Crystal, Symmetry, System, Method, Result
berthierite (FeSb2S4), -, "(102)-oriented surface, outermost layer Sb, subsurface S, from the bulk band edges", r²SCAN, surface ionization energy 4.8 eV
double perovskite Sr2CuOsO6, -, -, SevenNet-0 (machine-learned potential), volume 13 Å³ per atom
C11H10BrNO2, P21, -, r²SCAN+rVV10, electron density of states mass 6.7 m_e; effective density of conduction states at 300 K 4.4e+20 per cm³; distance to the next conduction band 0.00 eV; hole mass 6.8 m_e; hole density of states mass 7.3 m_e; effective density of valence states at 300 K 5e+20 per cm³
V2GeN, P63/mmc, -, r²SCAN, absorption of a small sphere in water (400 to 700 nm) 17 μm²/μm³; absorption of a small sphere in water (700 to 1350 nm) 4.2 μm²/μm³